Computed values

ordered Ge₀.₂₅Si₀.₇₅ (Cmcm, no. 63) was studied in Tersoff (force field), where its cell volume equals 330.3 Å³ and its number of atoms in the cell equals 16.
Cd1 Pb1 S1 Te1 (Cm, no. 8) was studied in PET-MAD-S 1.6 (machine-learned potential), where its cell volume V equals 434.9 Å³ and its number of atoms in the cell equals 16.
Within r²SCAN+U, Ni1 O6 Te1 Tl1 (P4₂nm, no. 102) is found to have a volume of the unit cell (18 atoms) of 214.6 Å³.
C1 Ga1 Lu1 O1 (R3̄m, no. 166) was studied in SevenNet-l3i5+D3(BJ) (machine-learned potential), where its volume of the unit cell (hexagonal axes, Z = 6) equals 308.3 Å³ and its volume per atom equals 12.85 Å³.
Ru2TiGe (Fm-3m) was studied in DFT-HSE06, where its volume of the unit cell (Z = 4) equals 217.4 Å³ and its volume per atom equals 13.59 Å³.
Within DFT-PBEsol, Cd1 Mg1 O6 Zn4 (P3m1, no. 156) is found to have a volume of the unit cell (12 atoms) of 150.2 Å³.
Ni1 Pd1 (P4/nmm, no. 129) was studied in DFT-r2SCAN, where its unit cell volume (4 atoms) equals 51.36 Å³.
Within DFT-PBEsol, Al5 As3 Ga1 Sb3 (Pm, no. 6) is found to have a unit cell volume (Z = 1) of 311.3 Å³ and a volume per atom of 25.94 Å³.
As2 Si2 Ta1 V1 (P4mm, no. 99) was studied in DFT-HSE06, where its cell volume (6 atoms) equals 89.73 Å³.
Ga2 S1 Se1 Te2 Zn1 (P1, no. 1) was studied in PET-MAD-S 1.6+D3(BJ) (machine-learned potential), where its unit cell volume (7 atoms) equals 182.1 Å³.
Al2 In1 N1 P2 (I4̄m2, no. 119) was studied in PET-OMat-S (machine-learned potential), where its volume of the unit cell equals 218.3 Å³ and its number of formula units Z equals 2.
In1 Pd2 Sb1 (P2₁/c, no. 14) was studied in DFT-r2SCAN, where its cell volume V equals 313.1 Å³ and its number of formula units Z equals 4.
Within DFT (LDA), Co1 Pd1 (Pm3̄m, no. 221) is found to have a conventional cell volume of 24.95 Å³, a number of formula units Z of 1 and a volume per atom of 12.48 Å³.
Within r²SCAN+rVV10, GaAl2N3 (Cmc21) is found to have a conventional cell volume of 256.3 Å³ and a number of atoms in the cell of 24.
B2 O3 S3 Sr1 Zr1 (P1, no. 1) was studied in DFT-PBEsol, where its unit-cell volume (10 atoms) equals 162.4 Å³.
Within SCAN+rVV10, InAl3N3As (P3m1) is found to have a cell volume V (Z = 1) of 113.1 Å³ and a volume per atom of 14.14 Å³.
Within DFT-r2SCAN, Li6 O1 Te2 (Fm3̄m, no. 225) is found to have a cell volume V of 630.2 Å³ and a number of atoms in the cell of 36.
Pt3 V2 Zn1 (P4/mmm, no. 123) was studied in PET-OMat-S (machine-learned potential), where its cell volume equals 86.50 Å³ and its number of formula units Z equals 1.
NiB2O4 (C2/c) was studied in r²SCAN+U, where its unit cell volume (Z = 4) equals 214.8 Å³ and its volume per atom equals 7.670 Å³.
rock-salt CdS (Fm-3m) was studied in DFT-r2SCAN, where its cell volume V (Z = 4) equals 163.1 Å³.
Cr3 Ge3 Hf1 Ti2 (P2₁/c, no. 14) was studied in DFT-r2SCAN, where its volume of the conventional unit cell (36 atoms) equals 565.6 Å³.
Within DFT-r2SCAN, Sc2TeS (R3m) is found to have a conventional cell volume (hexagonal axes) of 254.5 Å³ and a number of formula units Z of 3.
Within DFT-r2SCAN, Ta8Nb2Hg4C5 (R-3m) is found to have a cell volume (hexagonal axes, 57 atoms) of 906.9 Å³ and a volume per atom of 15.91 Å³.
Within DFT-PBEsol, Ir1 Rh1 W6 (Pm3̄, no. 200) is found to have a unit-cell volume of 122.3 Å³ and a number of atoms in the cell of 8.